| compound | space group | case | theory | result |
|---|---|---|---|---|
| Mg3Pd4Ga2 | P-3m1 | - | vdW-DF-cx | theoretical VBM–CBM gap 0.0 eV |
| Lu2MoO6 | I-42m | (101) surface, ending in LuO over O, from the bulk band edges | HSE06 | surface ionization potential (IP) 7.9 eV |
| Sr2Ni3CuSi2 | P3m1 | - | r²SCAN | ratio of absorption cross-section to particle volume for a small sphere suspended in water at wavelengths of 400 to 700 nm 29 μm²/μm³; ratio of absorption cross-section to particle volume for a small sphere suspended in water at wavelengths of 700 to 1350 nm 5.5 μm²/μm³ |
| Lu2Pt2O7 | Fd-3m | - | HSE06 | formation energy per atom -2.1 eV/atom |
| Tc4Os4CN | R-3m | - | r²SCAN | modulus of elasticity in shear 229 GPa; tensile modulus 575 GPa |
| KTa0.25Nb0.75O3/Ba0.5Ca0.5Zr0.25Hf0.75O3 heterojunction grown on SrZr0.75Sn0.25O3(001) | - | - | a dielectric-dependent hybrid with spin–orbit coupling | hole barrier from the first layer into the second layer 0.602 eV; theoretical band gap Eg of the first layer 2.83 eV; theoretical band gap Eg of the second layer 5.91 eV |
| Mg6Zn7SnTe7Se7 | R3 | - | HSEsol | bandgap calculated with spin–orbit coupling (SOC) 2.21 eV; mass density 4.67 g/cm^3; signed distance to the hull of all other phases (positive above) 73 meV/atom |
| ScIrZn4 | F-43m | - | r²SCAN | ΔE_hull 0.0 meV/atom; cohesive energy of the solid 3.36 eV/atom; mass density 9.72 g/cm^3; formation energy with SOC -0.511 eV/atom |
| RbIn2TiCl6 | R3 | +1.5% biaxial strain in the (0001) plane | AM05 | average DOS within approximately ±0.2 eV of the Fermi level 0.698 states/eV per atom; spin polarization ratio near the Fermi energy 100 %; highest spin moment of any atom 0.954 μ_B |
| SrLaGd2Cu2TaO10 | P-1 | - | r2SCAN+U | maximum atomic magnetic moment μ_max 6.84 μ_B; net magnetization 0.00 T |
| TaRhIrGa | I-4m2 | - | r²SCAN | electronic density of states at the Fermi level N(EF) 0.19 per eV per atom |
| RbNa2CrH6 | Pnnm | - | r²SCAN | ΔE_hull 33 meV/atom; cohesive energy of the solid 2.28 eV/atom; mass density 2.33 g/cm^3 |